Formula & Space group & Theory & Result \\
\hline
Mg$_2$CuPt$_3$Zn$_6$ & Imm2, No. 44 & r2SCAN & cell volume 378.9 Å³; number of atoms in the cell 24; volume per atom 15.79 Å³ \\
Ti$_2$V$_2$Ru$_3$Co$_5$ & P6$_3$/mmc, No. 194 & PBE & cell volume 319.4 Å³; number of atoms in the cell 24; volume per atom 13.31 Å³ \\
La$_4$Co$_2$Si$_3$Ge & Cm, No. 8 & PBEsol & cell volume 432.7 Å³; number of formula units Z 2; volume per atom 21.64 Å³ \\
NaBaCa & Imma & r²SCAN+rVV10 & cell volume (12 atoms) 589.7 Å³ \\
PbSnSeTe & R3m, No. 160 & PBEsol & cell volume (hexagonal axes, 12 atoms) 356.4 Å³ \\
YScN$_2$ & P4/mmm, No. 123 & PBE & cell volume (4 atoms) 52.95 Å³ \\
ReBiO$_4$ & Cmcm, No. 63 & PET-MAD-S 1.6 (machine-learned potential) & cell volume 317.6 Å³; number of formula units Z 4; volume per atom 13.23 Å³ \\
HfSiO4 & F-43m & PBE & cell volume (Z = 4) 564.3 Å³ \\
YIr$_3$B$_2$ & P6/mmm, No. 191 & r2SCAN & cell volume (Z = 1) 80.16 Å³ \\
Ta3Ru & P4/mmm & PBEsol & cell volume (4 atoms) 66.04 Å³; volume per atom 16.51 Å³ \\
Ti$_8$Mn$_2$CoRh$_5$ & I4/mmm, No. 139 & PBEsol & cell volume 440.3 Å³; number of formula units Z 2; volume per atom 13.76 Å³ \\
LaGa$_2$Al$_2$ & Fmmm, No. 69 & HSE12s & cell volume 409.1 Å³; number of formula units Z 4; volume per atom 20.46 Å³ \\